First-principles data

Formula  Symmetry  Functional  Density of states at the Fermi energy including spin-orbit interaction [per eV per atom]
La$_{2}$ScPd$_{4}$Sb$_{3}$  P$\bar{4}$m2, No. 115  r2SCAN meta-GGA  0.45